Computed values

## C18H13Cl2NO3 (space group No. 2)
r2SCAN+rVV10 shifted to the HSE06 gap results
optical absorption edge at 1 μm⁻¹ (direct transitions only): 3.65 eV
calculated absorption onset relative to the band gap: 0.04 eV
optical absorption edge at 10 μm⁻¹ (direct transitions only): 3.65 eV
direct contribution to the absorption coefficient at 589 nm: 0.00 per μm
theoretical maximum power conversion efficiency of a 0.5 μm thick solar cell from direct absorption: 0.7 %

## NdCe3Na4S8 (space group No. 166)
r²SCAN results
energy separation to the next valence band of the same spin: 0.00 eV
energy separation between the spin-up and spin-down valence-band maxima: 0.04 eV

## Sc2AuAl4Ge2 (space group I4/mmm)
r²SCAN results
ρ: 5.471 g/cm³
mean nearest-neighbour distance: 2.617 Å
a-axis lattice constant: 4.114 Å
unit-cell parameter c: 19.37 Å
average of the 8 shortest interatomic distances from the Au site: 2.550 Å

## olivine MnPO4, 2p core orbital of manganese, reference: ferromagnetic MnP, in space group 62
r²SCAN results
core-level shift excluding final-state screening: -0.32 eV

## Imma Zn2SnO4(101) [spinel (111)] on R-3m MgCN2(01-12)
r2SCAN+rVV10 with HSE06 band edges results
barrier height for holes going from the film to the substrate: -1.03 eV
barrier height for electrons going from the substrate to the film: -3.24 eV

## CaGe2O5 (space group P-1), interstitial Cl
r2SCAN, against HSE06's band edges results
E_C − E_D: 2.20 eV
depth of the defect's deepest level from the nearer band edge: 2.20 eV
acceptor CTL w.r.t. VBM: 2.43 eV

## PuKRbBr6 (space group No. 163)
r2SCAN+rVV10 shifted to the HSE06 gap results
calculated absorption onset relative to the band gap: 0.34 eV
optical absorption edge at 10 μm⁻¹ (direct transitions only): 3.09 eV
direct contribution to the absorption coefficient at 589 nm: 0.00 per μm
theoretical maximum power conversion efficiency of a 0.5 μm thick solar cell from direct absorption: 12.5 %

## PbMnTeO6 (space group No. 149), (11-20) surface, 5.1 Å film
PBEsol results
remark: not the ground state
surface IP: 6.02 eV

## Se2S (space group C2), temperature: 600, bands: hse06, carriers: holes, doping: 19
r2SCAN's bands fitted to HSE06's (with spin-orbit coupling) results
electronic band gap used (HSE06 hybrid functional, spin-orbit effects included): 2.32 eV

## FeAcBaO4 (space group No. 107)
r2SCAN+U results
Ac 5f electron count per atom (filled states): 0.4
band center ε_5f − E_VBM of occupied Ac states: -2.20 eV
O 2p electron count per atom (filled states): 5.1
band center ε_2p − E_VBM of occupied O states: -1.92 eV

## KAg2GeF8 (space group P-1)
r²SCAN results
energy above the hull (EAH): 65 meV per atom
atomisation energy per atom: 3.62 eV atom⁻¹
ρ: 4.54 g/cm³

## MgYCa2O (space group No. 123)
r²SCAN results
electric field gradient (EFG) V_zz at calcium nuclei: 0.47 ×10²¹ V/m²
asymmetry parameter η of the Ca EFG tensor: 0.52
magnitude of e²qQ/h at the Ca site: 0.461 MHz
highest Ca NQR frequency: 0.096 MHz
electric field gradient (EFG) V_zz at yttrium nuclei: -12.3 ×10²¹ V/m²
asymmetry parameter η of the Y EFG tensor: 0.00

## PdRhB (space group No. 43)
r²SCAN results
G: 65.7 GPa
Young's modulus (Y): 180 GPa
Poisson ratio: 0.37
ρ: 10.1 g/cm³
bulk modulus −V(∂P/∂V): 236 GPa
universal anisotropy index A^U: 1.8

## Bi on top of GaSb(110)
r²SCAN results
γ_int: 0.60 J/m2

## CuYBaTe2Se (space group No. 63)
r2SCAN+rVV10 results
barium phonon band centre: 82 cm⁻¹
yttrium phonon band centre: 135 cm⁻¹
copper phonon band centre: 100 cm⁻¹
tellurium phonon band centre: 104 cm⁻¹
selenium phonon band centre: 139 cm⁻¹

## Cu4MnSi2S7 (space group C2)
r2SCAN shifted to the HSE06 gap results
index of refraction at 24° to the a-axis for a wavelength of 589 nm: 2.71
refractive index along the b axis at 589 nm: 2.72
principal index of refraction at λ = 589 nm with vibration direction 34° from c: 2.76

## C (space group No. 227), substitutional oxygen adjacent to a vacancy (O_C–V_C)
HSE06 results
complex binding energy for Fermi energy at the valence band edge (positive = bound): 3.89 eV
complex binding energy for Fermi energy at mid-gap (positive = bound): 4.86 eV
complex binding energy for Fermi energy at the conduction band edge (positive = bound): 3.16 eV
complex binding energy for neutral pair from neutral constituents (positive = bound): 5.27 eV

## CsTi(SO4)2 (space group P-1)
r2SCAN+U results
energy above the hull (EAH): 0.0 meV per atom
ρ: 3.27 g/cm³

## HfO2(010) [Pbca] on scheelite CaWO4(001)
r2SCAN+rVV10 results
ideal work of separation: 2.22 J/m2
minimum atom–atom distance between film and substrate: 2.18 Å
dipole potential step across the interface: 0.96 eV

## SnCd2SiAs4 (space group No. 82)
r2SCAN+rVV10 results
heat of formation: -0.18 eV atom⁻¹

## SnAg2Se3 (space group No. 44)
r2SCAN + spin-orbit coupling results
remark: The undoped crystal's own electrons and holes change the coefficient by 10 μV/K or more up to 10²⁰ per cm³ at 300 K, up to 10²⁰ at 600 K and up to 10²⁰ at 900 K, and the second set's often at heavier doping and lower temperature too. Those values, of which some even have their sign reversed, hang on the overlap, and on giving electrons and holes the same relaxation time. r2SCAN can close a real gap
intrinsic Seebeck coefficient at 300 K with DOS scattering: -73 uV/K
intrinsic Seebeck coefficient at 600 K with DOS scattering: -43 uV/K
intrinsic Seebeck coefficient at 900 K with DOS scattering: -35 uV/K

## CuLaTeS (space group No. 14), fluorine atom occupying a sulfur lattice site (F_S)
HSE06 results
donor level (0/+) above E_v: 1.05 eV
donor level (0/+) below E_c: 0.01 eV

## velikite (SnHgCu2S4), positive charge carriers (holes)
r2SCAN + spin-orbit coupling results
remark: The undoped crystal's own electrons and holes change the coefficient by 10 μV/K or more up to 10¹⁹ per cm³ at 300 K, up to 10²⁰ at 600 K and up to 10²⁰ at 900 K, and the second set's often at heavier doping and lower temperature too. Those values, of which some even have their sign reversed, hang on the gap, and on giving electrons and holes the same relaxation time. r2SCAN usually makes a gap too narrow. HSE06 gives these bands a gap of 0.70 eV
Seebeck coefficient (1e+18 cm⁻³ doping, 600 K): -46 uV/K
Seebeck coefficient (1e+19 cm⁻³ doping, 600 K): 13 uV/K
Seebeck coefficient (1e+20 cm⁻³ doping, 600 K): 236 uV/K
Seebeck coefficient (1e+21 cm⁻³ doping, 600 K): 126 uV/K

## KZnAs (space group P63/mmc)
an optimally tuned hybrid with spin-orbit coupling results
calculated VBM–CBM gap: 1.38 eV